Simulation summary

Formula, Symmetry, Method, "C_V/V (r2SCAN+U, harmonic, T = 298 K) [MJ/(m³·K)]"
CrLi2O3, C2/c, "derived from harmonic phonons (r²SCAN+U, with PBEsol+U's Born charges)", 2.99
ilmenite-type NiMnO3, R-3, "derived from harmonic phonons (r²SCAN+U, with PBEsol+U's Born charges)", 3.13
MnAs2O6, P-31m, "derived from harmonic phonons (r²SCAN+U, with PBE+U's Born charges)", 2.72
Cr2Li9F15, P-1, "derived from harmonic phonons (r²SCAN+U, with PBEsol+U's Born charges)", 3.52